At the DFT (r2SCAN) level, Sr₂RhPt₃Sb₄ [P4̄m2] shows a reflectance at 450 nm of 36 %, a reflectance at 550 nm of 46 %, a reflectance at 633 nm of 48 % and a reflectance at 650 nm of 51 %.
At the DFT (r2SCAN) level, HfGeAs [P4/nmm] shows a reflectance at 450 nm of 47 %, a reflectance at 550 nm of 48 %, a reflectance at 633 nm of 44 % and a reflectance at 650 nm of 44 %.